Task: estimate the DFT (r2SCAN) result for trigonal Ga5InN5As (P3m1).
Answer: calculated electronic band gap 0.00 eV

Q: What does DFT (r2SCAN) give for rhombohedral LaLi3Se3 (R-3)?
A: The nearest-neighbour bond length d(Li–Se) is 2.59 Å and the nearest-neighbour bond length d(La–Se) is 3.00 Å.

Task: estimate the r²SCAN+rVV10 result for monoclinic TiUK2Se4 (P2/m).
Answer: V/N 27.0 Å^3/atom

Q: What does DFT (r2SCAN) give for orthorhombic Bi2Cu2AuNi3 (Amm2) (constrained to the Ni3AuCu2Sn2 lattice)?
A: The average DOS within approximately ±0.2 eV of the Fermi level is 0.496 states/eV per atom.

Task: estimate the r²SCAN + spin-orbit coupling result for holes in monoclinic C6H6CaCl2N2O (Pc) (remark: The holes are so heavy that they may hop rather than move in bands, which the calculation assumes).
Answer: Seebeck coefficient S at T = 900 K and doping concentration 1e+18 cm⁻³ 846 μV K⁻¹, Seebeck coefficient S at T = 900 K and doping concentration 1e+19 cm⁻³ 648 μV K⁻¹, Seebeck coefficient S at T = 900 K and doping concentration 1e+20 cm⁻³ 450 μV K⁻¹ and Seebeck coefficient S at T = 900 K and doping concentration 1e+21 cm⁻³ 253 μV K⁻¹

Q: What does DFT (r2SCAN) give for monoclinic NbBiO4 (C2/c)?
A: The shear modulus G is 50.5 GPa, the Young's modulus of elasticity is 135 GPa, the ν is 0.34, the density ρ is 7.69 g cm⁻³, the B is 133 GPa and the AU is 1.0.
When NbBiO4 (phase not stated) is measured, the density is 7.297 g/cm³ (from XRD lattice parameters).

Task: estimate the DFT (r2SCAN) result for tetragonal Ga2Ni3Nb (P4/mmm).
Answer: Ga 4p PDOS per atom integrated over occupied states 2.5 and centroid of the occupied Ga 4p PDOS (EF = 0) -4.71 eV

Task: estimate the DFT (r2SCAN) result for tetragonal SnAu2La2 (P4/mbm).
Answer: average Bader volume per La atom 22.4 Å^3, average Bader volume per Au atom 28.0 Å^3 and average Bader volume per Sn atom 32.9 Å^3

Task: estimate the HSE06 fit to orders result for orthorhombic CrFeMgO4 (Imma) (transition: either).
Answer: paramagnetic Curie temperature θp by energy-mapping analysis with HSE06 -126 K

Q: What does DFT (r2SCAN) give for tetragonal InCd3Ca4 (I4/mmm)?
A: The abs(CQ) for In is 40.1 MHz and the highest ν_NQR(In) is 6.68 MHz.

Task: estimate the r²SCAN+U result for CaCrF5 (C2/c).
Answer: Weiss constant θ -6.6 K
As measured, CaCrF5 (C2/c) has a Curie-Weiss temperature of -28 K (powder, magnetic susceptibility).

Task: estimate the DFT (r2SCAN) result for orthorhombic Cu5CaGe2 (Immm).
Answer: C44 14.1 GPa, C55 52.2 GPa and C66 38.9 GPa

Task: estimate the DFT (r2SCAN) result for tetragonal ZnRhNiGe (I-4m2).
Answer: reflectance (λ = 450 nm) 53 %, reflectance (λ = 550 nm) 48 %, reflectance (λ = 633 nm) 50 % and reflectance (λ = 650 nm) 51 %

Q: What does hybrid DFT (HSE06) give for interstitial H in Ba2BN2F (Pnma)?
A: The charge-state transition level (+/-) referenced to the VBM is 2.29 eV and the charge-state transition level (+/-) under the CBM is 1.40 eV.

Q: What does r²SCAN with HSE06 band edges give for a N atom occupying an O lattice site (N_O) in rhombohedral Ba2MgB2O6 (R-3m)?
A: The charge-state transition level (+/0) referenced to the VBM is 0.82 eV, the charge-state transition level (+/0) under the CBM is 5.79 eV, the charge-state transition level (0/-) referenced to the VBM is 2.77 eV and the charge-state transition level (0/-) under the CBM is 3.84 eV.

Task: estimate the DFT (r2SCAN) result for tetragonal AlRuMg2 (P4mm).
Answer: principal EFG component Vzz at the Ru site 6.20 ×10²¹ V/m², asymmetry parameter of the electric field gradient at Ru 0.00, abs(CQ) for Ru 69.0 MHz, highest ν_NQR(Ru) 20.7 MHz, principal EFG component Vzz at the Al site 1.97 ×10²¹ V/m² and asymmetry parameter of the electric field gradient at Al 0.00